DFT results

* H2PtSr2 in I4/mmm: r2SCAN+rVV10 E_f -0.65 eV per atom
* omega-phase titanium: SevenNet-l3i5 (machine-learned potential) lowest Γ-point phonon frequency excluding acoustic modes (imaginary reported as negative) 30.61 cm⁻¹
* FeScO3 in R32, neutral O vacancy (next to 2 Fe), 40-atom cell: PBEsol0 (remark: doubtful) calculated largest spacing between adjacent energy levels near the Fermi level 2.405 eV
* Ba2CoO6Ta in Fm-3m, NM calculation: r2SCAN+U crystal density 8.04 g/cm^3
* Br2Hg3Te2 in I213: HSE calculated VBM–CBM gap 2.55 eV [measured: band gap 2.7 eV (cubic)]
* MnTiV in P4/nmm: r²SCAN crystal density 6.01 g/cm^3, cohesive energy 4.28 eV per atom, density of states at the Fermi energy 0.983 per eV per atom
* MgSe4Sr3 in Pm-3m: GGA-PBEsol conduction-band effective mass 0.13 m0
* PdZn2 in Pnma: DFT-LDA calculated VBM–CBM gap 0.00 eV